Simulation summary

[MACE-MPA-0 (machine-learned potential)] CoNiO2 in Fd-3m, No. 227: volume of the conventional unit cell (64 atoms) = 633.9 Å³, volume per atom = 9.904 Å³
[HISS] AgAuF6 in R-3, No. 148: unit cell volume (hexagonal axes) = 433.5 Å³, number of atoms in the cell = 24